r2SCAN gives the La 3d core level of rhombohedral lanthanum gallate in R-3c, No. 167 (reference: fcc lanthanum, in space group 225) an initial-state component of the XPS chemical shift of -3.08 eV.
r2SCAN gives the V 2p core level of SrV3O7 in Pnma, No. 62 (reference: vanadium, in space group 229) an initial-state component of the XPS chemical shift of 1.19 eV.
r2SCAN predicts that the O 1s core level of Ba2BiCoO6 in I4/mmm (reference: IrO2, in space group 136) has an initial-state component of the XPS chemical shift of -2.36 eV.